## Ag3Bi3ZrSe8 (space group R-3m)
r2SCAN+rVV10 results
average volume of silver atoms by Bader partitioning: 19.4 Å³
average volume of bismuth atoms by Bader partitioning: 23.6 Å³
average volume of zirconium atoms by Bader partitioning: 13.8 Å³
average volume of selenium atoms by Bader partitioning: 29.8 Å³

## CdZn4STe4 (space group I-4)
DFT-PBEsol results
bulk modulus: 52 GPa

## BaHo2PdO5 (space group P4/mbm)
DFT-r2SCAN results
shear modulus G: 72.9 GPa
Young's modulus: 189 GPa
Poisson ratio: 0.29
theoretical density: 8.84 g/cm³
bulk modulus of elasticity: 152 GPa
universal anisotropy index A^U: 0.31

## KCrAs2OSe6 (space group C2)
r2SCAN+rVV10 results
absolute value of the nuclear quadrupole coupling constant of chromium: 3.16 MHz
highest pure quadrupole resonance frequency of chromium: 1.67 MHz
Vzz(As): 13.2 ×10²¹ V/m²
asymmetry parameter of the electric field gradient at As: 0.02
absolute value of the nuclear quadrupole coupling constant of arsenic: 99.1 MHz
highest pure quadrupole resonance frequency of arsenic: 49.5 MHz

## Sr4In5Sn6 (space group Cmc21)
DFT-r2SCAN results
Sr 4d partial density of states at the Fermi level per eV per Sr atom: 0.19
In 5s partial density of states at the Fermi level per eV per In atom: 0.13
In 5p partial density of states at the Fermi level per eV per In atom: 0.14
Sn 5s partial density of states at the Fermi level per eV per Sn atom: 0.022
Sn 5p partial density of states at the Fermi level per eV per Sn atom: 0.25

## HfTi2In (space group P4/mmm)
DFT-HSE06 results
mean atomic volume: 19.1 Å^3/atom

## Mg2RhO2(BO3) (space group Pbam)
DFT-r2SCAN results
elastic stiffness constant C44: 46.0 GPa
elastic stiffness constant C55: 76.7 GPa
elastic stiffness constant C66: 122 GPa

## YNi4Sn (space group Cmmm)
DFT-PBEsol results
calculated bandgap energy: 0.00 eV

## KLiZrTe3 (space group P21/m)
r2SCAN+rVV10 results
electron effective mass m*: 0.75 m₀

## Ti2PtGa3 (space group P63/mmc)
DFT-r2SCAN results
total magnetic moment per atom: 0.00 Bohr magnetons per atom

## YFeIr (space group Cmcm)
DFT-r2SCAN results
enthalpy of formation: -0.55 eV per atom

## ScInMnSe3 (space group Cmcm), Hg atom occupying an In lattice site (Hg_In), 1/6 substitution
DFT-HSE06 results
remark: not the ground state; doubtful: it includes the strain energy of another functional's geometry
energy of substitution: 0.54 eV

## SrCuSi (space group P63/mmc)
M06-SX results
calculated bandgap energy: 0.00 eV

## Ca2Pd3ZnGa4 (space group P-4m2)
DFT-r2SCAN results
L* value: 87
CIE a*: 2
CIE 1976 b* coordinate: 6
C* (CIELAB color): 6

## La2CuN2F2 (space group I4/mmm)
DFT-r2SCAN results
F_vib including zero-point energy at 50 K: 44 meV/atom
F_vib including zero-point energy at 100 K: 42 meV/atom
F_vib including zero-point energy at 200 K: 28 meV/atom
F_vib including zero-point energy at 298 K: 5 meV/atom
F_vib including zero-point energy at 600 K: -106 meV/atom
F_vib including zero-point energy at 1000 K: -312 meV/atom

## C14H14MnN4O4 (space group Iba2)
r2SCAN+rVV10 results
total magnetic moment per atom: 0.00 Bohr magnetons per atom

## SnSi3Ge4 (space group Fmm2), neutral Sn-on-Ge antisite (site 4 of 4), 32-atom cell, from the pure elements
MS1 results
remark: doubtful: it includes the strain energy of another functional's geometry
formation enthalpy: 0.54 eV

## Ce3Pd5Si (space group Imma)
DFT-r2SCAN results
Drude plasma energy ħΩ_p: 1.98 eV
vF,rms: 2.21 ×10⁵ m/s
λ × ρ0: 33.5 ×10⁻¹⁶ Ω m²
lowest Drude plasma frequency: 1.76 eV
maximum plasma frequency: 2.30 eV
resistivity scaling figure of merit ρλ for the best axis: 26.7 ×10⁻¹⁶ Ω m²

## AgPdBr5 (space group C2/c)
r2SCAN+rVV10 results
Ag 4d partial density of states at the Fermi level per eV per Ag atom: 0.46
Pd 4d partial density of states at the Fermi level per eV per Pd atom: 0.24
Br 4p partial density of states at the Fermi level per eV per Br atom: 0.37

## Hf4GaAlC2 (space group P-6m2)
DFT-r2SCAN results
Vzz(Ga): -17.0 ×10²¹ V/m²
asymmetry parameter of the electric field gradient at Ga: 0.00
absolute value of the nuclear quadrupole coupling constant of gallium: 70.5 MHz
highest pure quadrupole resonance frequency of gallium: 35.2 MHz
Vzz(Al): -5.16 ×10²¹ V/m²
asymmetry parameter of the electric field gradient at Al: 0.00

## GdHI2 (space group P63/mmc)
r2SCAN+rVV10 results
sliding energy barrier: 1.15 meV/Å^2
sliding energy barrier (higher value if there are two interlayer gaps): 1.15 meV/Å^2

## Au2Cu3 (space group R-3m), (0001) surface, 3.6 Å film
r2SCAN+rVV10 results
remark: doubtful: the k-mesh, or the interpolation on it, may be too coarse
E_vac − EF: 5.21 eV

## Te2O2SeS (space group Pm), -1% biaxial strain in the (001) plane
CAM-B3LYP results
calculated bandgap energy: 5.08 eV

## InGaAl3N5 (space group R3m), ε_biax = -1.5% in the (0001) plane
PET-OMAD-S (machine-learned potential) results
E_strain: 6.548 meV/atom
mean in-plane stress σ∥ (positive = tensile): -6.196 GPa